DFT results

I4mm Pb2ZrTiO6(100) [perovskite (110)] on P-4m2 Si3Ge(210) [diamond structure (310)] / r2SCAN+rVV10 / W_sep: 1.95 J/m² / minimum distance across the interface d_min: 1.68 Å
Fm-3m Au(100) on P63/mmc YCuO2(11-20) / r2SCAN+rVV10 (remark: this method failed a lab check: work of separation) / W_sep: 1.16 J/m²
I41/amd TiO2(101) on Cmce P(010) / r2SCAN+rVV10 / W_sep: 0.33 J/m² / minimum distance across the interface d_min: 2.98 Å / interfacial dipole energy: 0.49 eV
trigonal Se(10-10)/tetragonal AlGaAs2(100) [zincblende (110)] / r2SCAN+rVV10 / W_sep: 0.72 J/m² / minimum distance across the interface d_min: 2.35 Å / interfacial dipole energy: 0.10 eV
Cmc21 MoP2(010) on P42/mnm IrO2(110) / r2SCAN+rVV10 / W_sep: 2.30 J/m² / minimum distance across the interface d_min: 1.59 Å / work function difference (MoP2 minus IrO2): -1.02 eV
Re(0001)/Al-terminated Ti2AlC(0001) (211 MAX structure) interface / r2SCAN+rVV10 (remark: this method failed its lab check) / W_sep: 4.06 J/m² / work of adhesion (capped at twice the metal surface energy): 4.06 J/m² / angle of contact: 75 deg
antifluorite Be2C(111)/cuprite Cu2O(111) / r2SCAN+rVV10 / W_sep: 1.86 J/m² / minimum distance across the interface d_min: 1.58 Å / interfacial dipole energy: -1.13 eV
Pnma BiF3(100) on F-43m InP(111)A, fit 2 / r2SCAN+rVV10 / W_sep: 0.844 J/m² / minimum distance across the interface d_min: 2.15 Å / interfacial dipole energy: 0.230 eV
monoclinic MnPS3(001)/4H SiC(10-10), coincidence cell 3 / r2SCAN+rVV10 / W_sep: 0.392 J/m² / minimum distance across the interface d_min: 3.26 Å / interfacial dipole energy: -0.224 eV
rhombohedral Th3N4(0001)/cubic ZnSe(111)B, coincidence cell 2 / r2SCAN+rVV10 / W_sep: 1.28 J/m² / minimum distance across the interface d_min: 1.87 Å / interfacial dipole energy: -0.305 eV
orthorhombic SrN6(001)/monoclinic Ga2O3(100) / r2SCAN+rVV10 / W_sep: 0.478 J/m² / minimum distance across the interface d_min: 2.37 Å / interfacial dipole energy: 0.662 eV
face-centered cubic Au(110)/cation-ordered rock-salt Li3NbO4(110), coincidence cell 2 / r2SCAN+rVV10 (remark: this method failed a lab check: work of separation) / W_sep: 0.779 J/m²